Computed values

DFT (r2SCAN) run on ZrTiCSe (P3̄m1) finished: interband ε_2 at 3 eV = 9.2, interband ε_2 at 5 eV = 11